Calculated properties

Task: estimate the DFT-PBE result for 3C-silicon carbide.
Answer: unit-cell volume 83.80 Å³ and number of formula units Z 4